When (In0.57Ga0.33Al0.1)2O3 glass is calculated with r2SCAN+rVV10 (remark: a learned potential made the glass), the specific heat capacity in the harmonic approximation at 500 K is 0.485 kJ/(kg K) and the specific heat capacity in the harmonic approximation at 600 K is 0.500 kJ/(kg K).
When Hf17.3Si11.4Zr8.1O42.3N20.9 glass is calculated with r2SCAN+rVV10 (remark: a learned potential made the glass), the specific heat capacity in the harmonic approximation at 100 K is 0.133 kJ/(kg K), the specific heat capacity in the harmonic approximation at 150 K is 0.203 kJ/(kg K), the specific heat capacity in the harmonic approximation at 200 K is 0.261 kJ/(kg K), the specific heat capacity in the harmonic approximation at 250 K is 0.306 kJ/(kg K), the specific heat capacity in the harmonic approximation at 300 K is 0.341 kJ/(kg K) and the specific heat capacity in the harmonic approximation at 400 K is 0.389 kJ/(kg K).
We ran r2SCAN+rVV10 on (Sn0.77Ge0.23)O2 glass (remark: a learned potential made the glass) and found that its specific heat capacity in the harmonic approximation at 500 K is 0.472 kJ/(kg K) and its specific heat capacity in the harmonic approximation at 600 K is 0.489 kJ/(kg K).
When amorphous W61Co39 is calculated with DFT (r2SCAN) (remark: a learned potential made the glass; some cells are partly ordered), the specific heat capacity in the harmonic approximation at 500 K is 0.180 kJ/(kg K) and the specific heat capacity in the harmonic approximation at 600 K is 0.182 kJ/(kg K).
When Al-Mg-O glass (cation ratio Al:Mg = 73:27) is calculated with r2SCAN+rVV10 (remark: a learned potential made the glass), the specific heat capacity in the harmonic approximation at 500 K is 1.03 kJ/(kg K) and the specific heat capacity in the harmonic approximation at 600 K is 1.08 kJ/(kg K).
When amorphous Ge45S55 is calculated with r2SCAN+rVV10 (remark: a learned potential made the glass), the specific heat capacity in the harmonic approximation at 500 K is 0.478 kJ/(kg K) and the specific heat capacity in the harmonic approximation at 600 K is 0.483 kJ/(kg K).
When glassy iron-cobalt-boron (76 at.% Fe, 10 at.% Co and 14 at.% B) is calculated with DFT (r2SCAN) (remark: a learned potential made the glass; some cells are partly ordered), the specific heat capacity in the harmonic approximation at 100 K is 0.237 kJ/(kg K), the specific heat capacity in the harmonic approximation at 150 K is 0.332 kJ/(kg K), the specific heat capacity in the harmonic approximation at 200 K is 0.387 kJ/(kg K), the specific heat capacity in the harmonic approximation at 250 K is 0.420 kJ/(kg K), the specific heat capacity in the harmonic approximation at 300 K is 0.441 kJ/(kg K) and the specific heat capacity in the harmonic approximation at 400 K is 0.464 kJ/(kg K).
When Ga-Sn-O glass (cation ratio Ga:Sn = 74:26) is calculated with r2SCAN+rVV10 (remark: a learned potential made the glass), the specific heat capacity in the harmonic approximation at 500 K is 0.535 kJ/(kg K) and the specific heat capacity in the harmonic approximation at 600 K is 0.554 kJ/(kg K).
When amorphous Al80Ca20 oxynitride with 5% N is calculated with r2SCAN+rVV10 (remark: a learned potential made the glass), the specific heat capacity in the harmonic approximation at 500 K is 0.971 kJ/(kg K) and the specific heat capacity in the harmonic approximation at 600 K is 1.02 kJ/(kg K).
When amorphous Zn73Si27 oxide is calculated with r2SCAN+rVV10 (remark: a learned potential made the glass), the specific heat capacity in the harmonic approximation at 500 K is 0.651 kJ/(kg K) and the specific heat capacity in the harmonic approximation at 600 K is 0.676 kJ/(kg K).
When amorphous N42W41Si17 is calculated with DFT (r2SCAN) (remark: a learned potential made the glass), the specific heat capacity in the harmonic approximation at 500 K is 0.257 kJ/(kg K) and the specific heat capacity in the harmonic approximation at 600 K is 0.266 kJ/(kg K).
We ran r2SCAN+rVV10 on B-Si-Zn-P-O glass (cation ratio B:Si:Zn:P = 50:29:14:7) (remark: a learned potential made the glass) and found that its specific heat capacity in the harmonic approximation at 100 K is 0.292 kJ/(kg K), its specific heat capacity in the harmonic approximation at 150 K is 0.427 kJ/(kg K), its specific heat capacity in the harmonic approximation at 200 K is 0.544 kJ/(kg K), its specific heat capacity in the harmonic approximation at 250 K is 0.645 kJ/(kg K), its specific heat capacity in the harmonic approximation at 300 K is 0.732 kJ/(kg K) and its specific heat capacity in the harmonic approximation at 400 K is 0.871 kJ/(kg K).
We ran DFT (r2SCAN) on glassy nickel-calcium-tungsten-phosphorus (67 at.% Ni, 16 at.% Ca, 5 at.% W and 12 at.% P) (remark: a learned potential made the glass) and found that its specific heat capacity in the harmonic approximation at 100 K is 0.241 kJ/(kg K), its specific heat capacity in the harmonic approximation at 150 K is 0.316 kJ/(kg K), its specific heat capacity in the harmonic approximation at 200 K is 0.356 kJ/(kg K), its specific heat capacity in the harmonic approximation at 250 K is 0.378 kJ/(kg K), its specific heat capacity in the harmonic approximation at 300 K is 0.391 kJ/(kg K) and its specific heat capacity in the harmonic approximation at 400 K is 0.405 kJ/(kg K).
We ran r2SCAN+rVV10 on amorphous Y79Al16La5 oxide (remark: a learned potential made the glass) and found that its specific heat capacity in the harmonic approximation at 500 K is 0.536 kJ/(kg K) and its specific heat capacity in the harmonic approximation at 600 K is 0.551 kJ/(kg K).
We ran r2SCAN+rVV10 on germanium-tellurium glass (44 at.% Ge and 56 at.% Te) (remark: a learned potential made the glass) and found that its specific heat capacity in the harmonic approximation at 500 K is 0.238 kJ/(kg K) and its specific heat capacity in the harmonic approximation at 600 K is 0.239 kJ/(kg K).
We ran r2SCAN+rVV10 on Si-Al-Mg-O glass (cation ratio Si:Al:Mg = 46:31:23) (remark: a learned potential made the glass) and found that its specific heat capacity in the harmonic approximation at 100 K is 0.264 kJ/(kg K), its specific heat capacity in the harmonic approximation at 150 K is 0.432 kJ/(kg K), its specific heat capacity in the harmonic approximation at 200 K is 0.574 kJ/(kg K), its specific heat capacity in the harmonic approximation at 250 K is 0.689 kJ/(kg K), its specific heat capacity in the harmonic approximation at 300 K is 0.783 kJ/(kg K) and its specific heat capacity in the harmonic approximation at 400 K is 0.919 kJ/(kg K).